Within r2SCAN+rVV10, rhombohedral Be$_2$Cd$_3$Se$_4$Te (R3m) is found to have a cell volume (hexagonal axes, 30 atoms) of 745.0 Å³.
Within r2SCAN, tetragonal Au$_2$KCsS$_4$ (P4/mnc) is found to have a cell volume V of 440.6 Å³ and a number of formula units Z of 2.
trigonal NbTaCN (P3m1) was studied in PET-OMat-S (machine-learned potential), where its cell volume equals 45.34 Å³, its number of formula units Z equals 1 and its volume per atom equals 11.33 Å³.
SnTiHfS₆ (Cm) was studied in LDA, where its conventional cell volume equals 365.2 Å³ and its number of atoms in the cell equals 18.
Within r2SCAN+U, LiAg2PuO4 (P2/m) is found to have a cell volume (Z = 1) of 115.2 Å³.
Within r2SCAN+rVV10, trigonal IrCoNa$_2$S$_4$ (P$\bar{3}$m1) is found to have a unit cell volume (8 atoms) of 135.4 Å³.
α-magnesium hydride was studied in PET-OMat-S (machine-learned potential), where its volume of the conventional unit cell (6 atoms) equals 61.31 Å³ and its volume per atom equals 10.22 Å³.
Within PET-OMAD-S (machine-learned potential), tetragonal Zn$_4$Rh$_5$Mg (P4/mmm) is found to have a cell volume of 134.0 Å³ and a number of formula units Z of 1.
BaNiGe2 (Cmcm) was studied in LDA, where its volume of the unit cell equals 327.8 Å³ and its number of atoms in the cell equals 16.
tetragonal Y$_3$Mg$_5$ (I4/mmm) was studied in vdW-DF2, where its unit cell volume equals 423.1 Å³, its number of atoms in the cell equals 16 and its volume per atom equals 26.44 Å³.
tetragonal W$_3$Si$_4$ (I4/mmm) was studied in PET-MAD-S 1.6 (machine-learned potential), where its conventional cell volume equals 191.4 Å³ and its number of formula units Z equals 2.
ellisite (Tl$_3$AsS$_3$) (R3m) was studied in r2SCAN, where its unit cell volume (hexagonal axes) equals 580.3 Å³, its number of formula units Z equals 3 and its volume per atom equals 27.63 Å³.
Au2PBi (I-42d) was studied in r2SCAN, where its cell volume V (16 atoms) equals 382.2 Å³.
Within r2SCAN, orthorhombic B$_3$AsO$_6$ (P2$_1$2$_1$2$_1$) is found to have a cell volume V (40 atoms) of 545.6 Å³ and a volume per atom of 13.64 Å³.
Within r2SCAN+rVV10, Mg2CuI6 (C2/m) is found to have a unit-cell volume of 585.4 Å³ and a number of formula units Z of 2.
Within r2SCAN+rVV10, tetragonal AuAg$_2$PSe$_4$ (I$\bar{4}$) is found to have a unit cell volume of 391.4 Å³ and a number of formula units Z of 2.
Within MACE-MPA-0 (machine-learned potential), orthorhombic CaSO (Imm2) (remark: doubtful: it relaxed to a cell whose proportions differ from the given one's by over 8%) is found to have a volume of the unit cell of 111.9 Å³ and a number of atoms in the cell of 6.
Within r2SCAN, tetragonal Sc$_9$ZnN$_{10}$ (P4/m) is found to have a conventional cell volume (Z = 1) of 225.6 Å³ and a volume per atom of 11.28 Å³.
Zn4SSeTe2 (P4mm) was studied in PBE, where its cell volume equals 179.9 Å³ and its number of formula units Z equals 1.
cubic PdCd$_6$O$_8$ (Fm$\bar{3}$m) was studied in r2SCAN, where its unit cell volume (Z = 4) equals 808.2 Å³.
Within PBE, cubic MgAgSb (magnesium silver antimonide) (F$\bar{4}$3m) is found to have a unit cell volume (12 atoms) of 284.2 Å³.
TiO2 (P3121) was studied in MACE-MPA-0 (machine-learned potential), where its cell volume (Z = 3) equals 177.5 Å³ and its volume per atom equals 19.72 Å³.
Within r2SCAN, tetragonal BiIn$_3$Pt$_4$Sr$_2$ (P$\bar{4}$m2) is found to have a unit-cell volume of 240.0 Å³, a number of formula units Z of 1 and a volume per atom of 24.00 Å³.
Within TM, hexagonal AlW$_2$NbC$_2$ (P6$_3$/mmc) is found to have a unit-cell volume of 150.4 Å³, a number of formula units Z of 2 and a volume per atom of 12.54 Å³.